First-principles data

Crystal  Space group  Case  Functional  Result  experiment
ZnSi3P2  Imm2, #44  -  r²SCAN  crystallographic density D_x 3.04 g/cm^3; atomization energy per atom 3.79 eV atom⁻¹; DOS(E_F) 0.144 per eV per atom  -
NaSr3Zn5  Fdd2, #43  -  r²SCAN  crystallographic density D_x 4.13 g/cm^3; atomization energy per atom 1.68 eV atom⁻¹; DOS(E_F) 0.703 per eV per atom  -
LiCr5S8  F-43m, #216  -  r²SCAN  crystallographic density D_x 3.44 g/cm^3; E_hull (compound itself excluded from the hull) 57 meV/atom; atomization energy per atom 4.10 eV atom⁻¹; DOS(E_F) 0.39 per eV per atom  -
La2NiCoO6  P-1, #2  -  r2SCAN+U  crystallographic density D_x 6.97 g/cm^3  -
DyBO3  P212121, #19  -  GGA-PBE  crystallographic density D_x 7.04 g/cm^3; E_hull (compound itself excluded from the hull) 96 meV/atom  DyBO3 (L-DyBO3 (vaterite-type, L-YBO3 structure)): density 6.68 g/cm³
Pt4CdInSi  P4/mmm  -  GGA-PBEsol  crystallographic density D_x 15.18 g/cm^3; DOS(E_F) 0.25 per eV per atom  -
Ca3Ir2  P4132, #213  -  r²SCAN  crystallographic density D_x 7.71 g/cm^3; atomization energy per atom 4.19 eV atom⁻¹; DOS(E_F) 0.77 per eV per atom  -
Y3Mg4Ga2  P-62m, #189  -  r²SCAN  crystallographic density D_x 3.91 g/cm^3; E_hull (compound itself excluded from the hull) 10 meV/atom; atomization energy per atom 3.18 eV atom⁻¹; DOS(E_F) 0.34 per eV per atom  -
NbWTa2S3Te3Se2  P3m1, #156  1 + 1 superlattice  rVV10  crystallographic density D_x 7.578 g/cm^3; ⟨d_NN⟩ 2.618 angstrom; length of lattice vector a 3.497 angstrom; cell parameter along the c axis 26.39 angstrom; average distance from W to its 6 nearest neighbors 2.678 angstrom; average distance from Nb to its 6 nearest neighbors 2.537 angstrom  -
Rb2AgCoCl6  Fm-3m, #225  -  r2SCAN+rVV10  crystallographic density D_x 3.87 g/cm^3; atomization energy per atom 3.24 eV atom⁻¹  -
Ni2AsO6  P312, #149  -  r²SCAN  crystallographic density D_x 5.76 g/cm^3; E_hull (compound itself excluded from the hull) 70 meV/atom; atomization energy per atom 4.29 eV atom⁻¹; DOS(E_F) 0.35 per eV per atom  -
Pd7Ag4Ge6  Im-3m, #229  -  r²SCAN  crystallographic density D_x 9.70 g/cm^3; E_hull (compound itself excluded from the hull) 104 meV/atom; atomization energy per atom 3.97 eV atom⁻¹; DOS(E_F) 0.38 per eV per atom  -
La2NCl3  Ibam, #72  -  r²SCAN  crystallographic density D_x 4.46 g/cm^3; atomization energy per atom 5.31 eV atom⁻¹  -
skippenite (Bi2TeSe2)  R-3m, #166  -  r2SCAN+D3  crystallographic density D_x 7.55 g/cm^3; E_hull (compound itself excluded from the hull) 41 meV/atom  density 7.94 g/cm³ (tetradymite structure, from X-ray cell)
Hf3ZrN4  Pm-3m, #221  -  GGA-PBEsol  crystallographic density D_x 12.39 g/cm^3; ⟨d_NN⟩ 2.253 angstrom; length of lattice vector a 4.506 angstrom; average distance from Zr to its 6 nearest neighbors 2.253 angstrom; average distance from Hf to its 6 nearest neighbors 2.253 angstrom  -
Y2Sc2Ge2C  I4/mmm, #139  -  r²SCAN  crystallographic density D_x 4.86 g/cm^3; E_hull (compound itself excluded from the hull) -110 meV/atom; atomization energy per atom 5.53 eV atom⁻¹; DOS(E_F) 0.06 per eV per atom  -
CrO3  R3m  -  GGA-PBE  crystallographic density D_x 2.27 g/cm^3; E_hull (compound itself excluded from the hull) 578 meV/atom; atomization energy per atom 4.45 eV atom⁻¹  CrO3 (Ama2): density 2.8 g/cm³, cohesive energy 1733.6 kJ/mol (standard enthalpy of atomisation at 298 K)
Hf6Be23  Fm-3m, #225  -  r²SCAN  crystallographic density D_x 6.78 g/cm^3; E_hull (compound itself excluded from the hull) 34 meV/atom; atomization energy per atom 4.53 eV atom⁻¹; DOS(E_F) 0.31 per eV per atom  -
ZrRu3B  Pm-3m  -  r²SCAN  crystallographic density D_x 9.74 g/cm^3; atomization energy per atom 6.65 eV atom⁻¹; DOS(E_F) 0.42 per eV per atom  -
ScPd3Ag  Cm, #8  -  GGA-PBEsol  crystallographic density D_x 9.93 g/cm^3; DOS(E_F) 0.64 per eV per atom  -
ZrCoSi3  Cmmm, #65  -  GGA-PBE  crystallographic density D_x 5.17 g/cm^3; E_hull (compound itself excluded from the hull) 4 meV/atom; atomization energy per atom 5.63 eV atom⁻¹; DOS(E_F) 0.33 per eV per atom  -
U4Se3S5  Pm, #6  -  r²SCAN  crystallographic density D_x 8.49 g/cm^3; E_hull (compound itself excluded from the hull) 9 meV/atom; atomization energy per atom 5.43 eV atom⁻¹  -
NOF  P212121  -  r2SCAN+D4  crystallographic density D_x 1.93 g/cm^3; E_hull (compound itself excluded from the hull) -22 meV/atom  NOF (solid): density 1.719 g/cm³
MgScS2  R-3m  -  r²SCAN  crystallographic density D_x 3.12 g/cm^3; E_hull (compound itself excluded from the hull) 90 meV/atom; DOS(E_F) 0.42 per eV per atom  -
Cs2ZrTe3  Cmcm  -  GGA-PBE  crystallographic density D_x 4.37 g/cm^3; E_hull (compound itself excluded from the hull) -106 meV/atom; atomization energy per atom 3.55 eV atom⁻¹  -
KInOF2  P4/mmm, #123  -  r²SCAN  crystallographic density D_x 4.53 g/cm^3; atomization energy per atom 4.05 eV atom⁻¹  -
TlVHBr2  Pmn21, #31  -  r2SCAN+U+rVV10  crystallographic density D_x 5.46 g/cm^3; E_hull (compound itself excluded from the hull) 93 meV/atom  -
K2AuH3  C2/c, #15  -  r²SCAN  crystallographic density D_x 3.87 g/cm^3; E_hull (compound itself excluded from the hull) 27 meV/atom; atomization energy per atom 2.28 eV atom⁻¹  -
Ba2CuPO  P63/mmc, #194  -  r²SCAN  crystallographic density D_x 5.70 g/cm^3; E_hull (compound itself excluded from the hull) 26 meV/atom; atomization energy per atom 4.45 eV atom⁻¹  -
LiMnBr3  P6322, #182  -  r2SCAN+U+rVV10  crystallographic density D_x 4.26 g/cm^3; E_hull (compound itself excluded from the hull) 43 meV/atom  -
Rb2AgVSe4  Fddd  -  r²SCAN  crystallographic density D_x 4.26 g/cm^3; atomization energy per atom 3.42 eV atom⁻¹  -
Cs2(HF2)Br  P4/mmm, #123  -  r²SCAN  crystallographic density D_x 4.05 g/cm^3; E_hull (compound itself excluded from the hull) 25 meV/atom; atomization energy per atom 3.39 eV atom⁻¹  -